DFT results

DFT (PBEsol) run on SrLiBi (P-6m2) finished: cell volume = 88.34 Å³, number of formula units Z = 1
DFT (r2SCAN) run on Ag2Sc2SnS6 (C2/m) finished: cell volume (22 atoms) = 471.0 Å³
r2SCAN+D3(BJ) run on metallic lead (Pb) (Im-3m) finished: cell volume (2 atoms) = 60.39 Å³
DFT (r2SCAN) run on Ag2Al (Cmmm) finished: cell volume = 197.6 Å³, number of formula units Z = 4
r2SCAN+rVV10 run on ZnAl2TaS6 (I4_1md) finished: cell volume = 1510 Å³, number of atoms in the cell = 80
DFT (r2SCAN) run on Hf4AsGeN2 (P-6m2) finished: cell volume = 122.0 Å³, number of formula units Z = 1
r2SCAN+rVV10 run on LuNi4B (P6/mmm) finished: cell volume = 140.4 Å³, number of formula units Z = 2
PET-OMat-S (machine-learned potential) run on Cd2NiH4 (Cmmm) finished: cell volume = 296.5 Å³, number of formula units Z = 4
DFT (PBE) run on GaBAsSb (R3m) finished: cell volume (hexagonal axes) = 252.8 Å³, number of formula units Z = 3
PBEsol0 run on Ga4GeSb2Se (I-42m) finished: cell volume (Z = 2) = 409.0 Å³
DFT (r2SCAN) run on PdTaF6 (I4/mmm) finished: cell volume (16 atoms) = 322.4 Å³, volume per atom = 20.15 Å³
PET-OMAD-S (machine-learned potential) run on Au (C2/m) (remark: doubtful) finished: cell volume = 101.7 Å³, number of atoms in the cell = 6, volume per atom = 16.95 Å³
HISS run on Ra2ZnWO6 (Fm-3m) finished: cell volume = 551.9 Å³, number of formula units Z = 4, volume per atom = 13.80 Å³
hybrid DFT (HSE06) run on MgScCu3Ag (R3m) finished: cell volume (hexagonal axes, 18 atoms) = 288.2 Å³
DFT (PBEsol) run on Mg (Im-3m) finished: cell volume = 44.74 Å³, number of atoms in the cell = 2, volume per atom = 22.37 Å³
revPBE run on MnPtNi6 (P4/mmm) finished: cell volume (8 atoms) = 96.82 Å³, volume per atom = 12.10 Å³
DFT (r2SCAN) run on m-zirconium oxide finished: cell volume (12 atoms) = 141.8 Å³
GFN1-xTB (tight binding) run on Ti5WC2 (Pm) (remark: doubtful) finished: cell volume (8 atoms) = 108.7 Å³
DFT (PBEsol) run on Y4TiP5 (I4/m) finished: cell volume = 408.7 Å³, number of formula units Z = 2, volume per atom = 20.43 Å³
r2SCAN+U run on RbCaCeCl6 (P-31c) finished: cell volume = 632.7 Å³, number of atoms in the cell = 18
DFT (PBEsol) run on La6O6SeS2 (P-31m) finished: cell volume = 292.6 Å³, number of atoms in the cell = 15, volume per atom = 19.51 Å³
DFT (PBEsol) run on D023 ZrAl3 (I4/mmm) finished: cell volume = 272.8 Å³, number of formula units Z = 4
DFT (r2SCAN) run on Rh7Ge (Pmm2) finished: cell volume (Z = 1) = 110.8 Å³, volume per atom = 13.85 Å³
DFT-LDA run on yttrium oxyselenide (Y2O2Se) (I4/mmm) finished: cell volume (Z = 2) = 167.5 Å³